compound & space group & method & μ_eff (free f ion, 300 K) [Bohr magnetons] \\
\hline
TmIn2Sn & P4/mmm & the free ion's multiplets & 7.6 \\
tetragonal EuLi2SiO4 & I-42m, no. 121 & the free ion's multiplets & 7.9 \\
rhombohedral AlMgEuO4 & R3m, no. 160 & the free ion's multiplets & 3.1 \\
rhombohedral Eu3LiN2 & R-3m, no. 166 & the free ion's multiplets & 3.1 \\
tetragonal SmSbTe & P4/nmm, no. 129 & the free ion's multiplets & 1.6 \\